Simulation summary

Calculations on CaScAu4Al2 intermetallic (R-3m, No. 166) with DFT-r2SCAN yield a mean Bader atomic volume of calcium of 13.2 Å3, a mean Bader atomic volume of scandium of 10.3 Å3, a mean Bader atomic volume of gold of 27.7 Å3 and a mean Bader atomic volume of aluminum of 9.9 Å3.
Calculations on RaSr2P2 (P-3m1) with r2SCAN+rVV10 yield a mean Bader atomic volume of radium of 34.8 Å3, a mean Bader atomic volume of strontium of 22.4 Å3 and a mean Bader atomic volume of phosphorus of 48.1 Å3.
Calculations on ZrPd2Au2 intermetallic (C2/m, No. 12) with DFT-r2SCAN yield a mean Bader atomic volume of zirconium of 12.6 Å3, a mean Bader atomic volume of palladium of 16.9 Å3 and a mean Bader atomic volume of gold of 19.2 Å3.
Calculations on K2Tl2SnO6 (C2/m) with DFT-r2SCAN yield a mean Bader atomic volume of potassium of 19.4 Å3, a mean Bader atomic volume of thallium of 16.3 Å3, a mean Bader atomic volume of tin of 10.4 Å3 and a mean Bader atomic volume of oxygen of 15.5 Å3.
With DFT-r2SCAN, we obtain for Zr6Mn2Au intermetallic (Immm, No. 71) a mean Bader atomic volume of zirconium of 18.7 Å3, a mean Bader atomic volume of manganese of 21.2 Å3 and a mean Bader atomic volume of gold of 30.4 Å3.
Calculations on Nd2Rh2In intermetallic (P4/mbm, No. 127) with DFT-r2SCAN yield a mean Bader atomic volume of neodymium of 19.7 Å3, a mean Bader atomic volume of rhodium of 23.8 Å3 and a mean Bader atomic volume of indium of 26.0 Å3.
Calculations on MgWRh2 (P4/mmm) with DFT-r2SCAN yield a mean Bader atomic volume of magnesium of 5.2 Å3, a mean Bader atomic volume of tungsten of 13.8 Å3 and a mean Bader atomic volume of rhodium of 20.0 Å3.
With r2SCAN+rVV10, we obtain for La8P3PtTe4 (R-3m, No. 166) a mean Bader atomic volume of lanthanum of 23.4 Å3, a mean Bader atomic volume of platinum of 36.2 Å3, a mean Bader atomic volume of phosphorus of 33.3 Å3 and a mean Bader atomic volume of tellurium of 42.0 Å3.
With r2SCAN+rVV10, we obtain for the tin bismuth arsenide SnBiAs2 (R-3m, No. 166) a mean Bader atomic volume of tin of 21.9 Å3, a mean Bader atomic volume of bismuth of 25.9 Å3 and a mean Bader atomic volume of arsenic of 25.9 Å3.
Calculations on Rh5ZnGa6 intermetallic (Immm, No. 71) with DFT-r2SCAN yield a mean Bader atomic volume of rhodium of 16.8 Å3, a mean Bader atomic volume of zinc of 11.8 Å3 and a mean Bader atomic volume of gallium of 11.8 Å3.
With DFT-r2SCAN, we obtain for the yttrium titanium aluminum carbide Y2Ti4Al3C3 (C2/c, No. 15) a mean Bader atomic volume of yttrium of 15.1 Å3, a mean Bader atomic volume of titanium of 10.3 Å3, a mean Bader atomic volume of aluminum of 23.8 Å3 and a mean Bader atomic volume of carbon of 14.7 Å3.
With r2SCAN+U, we obtain for MnTa3(PO4)6 (P1) a mean Bader atomic volume of manganese of 7.5 Å3, a mean Bader atomic volume of tantalum of 8.9 Å3, a mean Bader atomic volume of phosphorus of 2.8 Å3 and a mean Bader atomic volume of oxygen of 16.3 Å3.
With DFT-r2SCAN, we obtain for BaPt (P63/mmc) a mean Bader atomic volume of barium of 28.4 Å3 and a mean Bader atomic volume of platinum of 32.6 Å3.
With DFT-r2SCAN, we obtain for MgVRh2 intermetallic (P4/mmm, No. 123) a mean Bader atomic volume of magnesium of 5.1 Å3, a mean Bader atomic volume of vanadium of 9.5 Å3 and a mean Bader atomic volume of rhodium of 21.0 Å3.
Calculations on MgZn11Al intermetallic (C2/m, No. 12) with DFT-r2SCAN yield a mean Bader atomic volume of magnesium of 7.1 Å3, a mean Bader atomic volume of zinc of 16.3 Å3 and a mean Bader atomic volume of aluminum of 11.3 Å3.
Calculations on the beryllium iron fluoride BeFeF5 (Pnma, No. 62) with r2SCAN+U yield a mean Bader atomic volume of beryllium of 1.3 Å3, a mean Bader atomic volume of iron of 7.1 Å3 and a mean Bader atomic volume of fluorine of 15.6 Å3.
With DFT-r2SCAN, we obtain for Pd2AgAu intermetallic (P4/mmm, No. 123) a mean Bader atomic volume of palladium of 15.7 Å3, a mean Bader atomic volume of silver of 14.9 Å3 and a mean Bader atomic volume of gold of 17.9 Å3.
Calculations on Ba3Zn8Ga3 (C2/m) with DFT-r2SCAN yield a mean Bader atomic volume of barium of 28.4 Å3, a mean Bader atomic volume of zinc of 19.2 Å3 and a mean Bader atomic volume of gallium of 25.5 Å3.
Calculations on the thallium cerium manganese sulfide Tl3Ce2MnS6 (C2/m, No. 12) with r2SCAN+rVV10 yield a mean Bader atomic volume of thallium of 29.5 Å3, a mean Bader atomic volume of cerium of 19.1 Å3, a mean Bader atomic volume of manganese of 12.4 Å3 and a mean Bader atomic volume of sulfur of 28.1 Å3.
Calculations on the palladium telluride Pd3Te4 (C2/m, No. 12) with DFT-r2SCAN yield a mean Bader atomic volume of palladium of 18.0 Å3 and a mean Bader atomic volume of tellurium of 27.8 Å3.
With DFT-r2SCAN, we obtain for the copper cobalt titanium sulfide CuCoTiS4 (Imma, No. 74) a mean Bader atomic volume of copper of 13.2 Å3, a mean Bader atomic volume of cobalt of 9.5 Å3, a mean Bader atomic volume of titanium of 8.7 Å3 and a mean Bader atomic volume of sulfur of 21.1 Å3.
With r2SCAN+rVV10, we obtain for the francium thallium chloride FrTl3Cl8 (P-3m1, No. 164) a mean Bader atomic volume of francium of 46.5 Å3, a mean Bader atomic volume of thallium of 25.9 Å3 and a mean Bader atomic volume of chlorine of 36.5 Å3.
With DFT-r2SCAN, we obtain for Sc2AuAl2 intermetallic (P4/mbm, No. 127) a mean Bader atomic volume of scandium of 12.6 Å3, a mean Bader atomic volume of gold of 35.4 Å3 and a mean Bader atomic volume of aluminum of 17.6 Å3.
With DFT-r2SCAN, we obtain for the calcium rhodium oxide Ca2Rh2O7 (Fd-3m, No. 227) a mean Bader atomic volume of calcium of 11.4 Å3, a mean Bader atomic volume of rhodium of 10.3 Å3 and a mean Bader atomic volume of oxygen of 12.6 Å3.
Calculations on C14H14BrF3O2 (P-1, No. 2) with r2SCAN+rVV10 yield a mean Bader atomic volume of carbon of 9.0 Å3, a mean Bader atomic volume of hydrogen of 6.2 Å3, a mean Bader atomic volume of oxygen of 14.3 Å3, a mean Bader atomic volume of bromine of 37.2 Å3 and a mean Bader atomic volume of fluorine of 14.7 Å3.
With DFT-r2SCAN, we obtain for the titanium palladium carbide Ti3PdC (I4/mcm, No. 140) a mean Bader atomic volume of titanium of 10.3 Å3, a mean Bader atomic volume of palladium of 26.6 Å3 and a mean Bader atomic volume of carbon of 13.6 Å3.
With DFT-r2SCAN, we obtain for the sodium yttrium cadmium fluoride NaYCdF6 (P3, No. 143) a mean Bader atomic volume of sodium of 8.3 Å3, a mean Bader atomic volume of yttrium of 11.4 Å3, a mean Bader atomic volume of cadmium of 12.9 Å3 and a mean Bader atomic volume of fluorine of 12.5 Å3.
Calculations on Y5Ge2Sb2 (Cmce) with r2SCAN+rVV10 yield a mean Bader atomic volume of yttrium of 17.2 Å3, a mean Bader atomic volume of germanium of 32.6 Å3 and a mean Bader atomic volume of antimony of 42.4 Å3.
With r2SCAN+rVV10, we obtain for BaAg2Bi2 (P21/m) a mean Bader atomic volume of barium of 29.0 Å3, a mean Bader atomic volume of silver of 23.8 Å3 and a mean Bader atomic volume of bismuth of 33.5 Å3.
Calculations on PtGeS3 (C2/m) with r2SCAN+rVV10 yield a mean Bader atomic volume of platinum of 20.7 Å3, a mean Bader atomic volume of germanium of 12.8 Å3 and a mean Bader atomic volume of sulfur of 24.8 Å3.
With DFT-r2SCAN, we obtain for La5Pt4AuAl15 intermetallic (I4mm, No. 107) a mean Bader atomic volume of lanthanum of 22.5 Å3, a mean Bader atomic volume of platinum of 36.2 Å3, a mean Bader atomic volume of gold of 35.5 Å3 and a mean Bader atomic volume of aluminum of 14.6 Å3.
Calculations on the magnesium gallium germanide Mg2GaGe (Amm2, No. 38) with DFT-r2SCAN yield a mean Bader atomic volume of magnesium of 7.0 Å3, a mean Bader atomic volume of gallium of 30.8 Å3 and a mean Bader atomic volume of germanium of 34.1 Å3.